formula & symmetry & functional & net magnetic moment per formula unit [μB] \\
\hline
Na4WO5 & P-1 & r2SCAN meta-GGA & 0.00 \\